Compound & Symmetry & Case & Method & V/N [Å³/atom] \\
\hline
Ag2TaBr8 & P2/m & - & r²SCAN+rVV10 & 29.0 \\
NaSr2AcSe4 & P2/m & - & LDA & 28.8 \\
Fe$_{5}$Ni$_{2}$ & I4/mmm & - & r2SCAN & 11.5 \\
Mg$_{2}$CdZnSe$_{4}$ & P$\bar{4}$m2 & - & PET-OMat-S+D3(BJ) (machine-learned potential) & 25.7 \\
Pd$_{2}$In$_{3}$ & P$\bar{3}$m1 & -1.2% uniaxial strain along [0001] & HSE06 & 19.9 \\
In$_{4}$Se$_{5}$S & C2/m & - & r²SCAN+rVV10 & 25.1 \\
La$_{6}$BiAs$_{2}$Se$_{3}$ & C2/m & - & r²SCAN+rVV10 & 29.9 \\
SnZn4Te5 & R-3m & - & PBEsol & 24.1 \\